Computed values

- wurtzite cadmium(II) oxide: PET-OMAD-S (machine-learned potential) conventional cell volume (Z = 2) 64.72 Å³
- PtAl7 (space group Fm-3m, #225): EAM (force field) conventional cell volume 502.7 Å³, number of formula units Z 4